Simulation summary

compound, space group, functional, result
GaInSi2Te6, #146, r2SCAN+rVV10, density 5.55 g/cm³; energy above competing phases 22 meV/atom; cohesive energy 3.27 eV/atom
bismuth tin selenide Bi2SnSe4, #160, r2SCAN+rVV10, density 7.03 g/cm³; energy above competing phases 29 meV/atom; cohesive energy 3.19 eV/atom; states at Fermi level 0.01 per eV per atom
Nb6MoGe3B8, P3m1, r2SCAN, density 7.55 g/cm³; energy above competing phases 37 meV/atom; cohesive energy 6.49 eV/atom; states at Fermi level 0.30 per eV per atom
vanadium rhenium silicide V2ReSi6, #21, r2SCAN, density 6.71 g/cm³; energy above competing phases 19 meV/atom; cohesive energy 5.41 eV/atom; states at Fermi level 0.35 per eV per atom